| Crystal | Space group | Method | Electronic permittivity | Ionic permittivity | Refractive index | Birefringence | Reflectance below the gap | Electronic polarisability [Å³ per formula unit] | observed |
|---|---|---|---|---|---|---|---|---|---|
| orthorhombic MoO3 | No. 33 | r²SCAN | 5.30 | 43.1 | 2.30 | 0.486 | 0.155 | 7.63 | MoO3 (Pnma): electronic permittivity 5.7, refractive index 2.3 |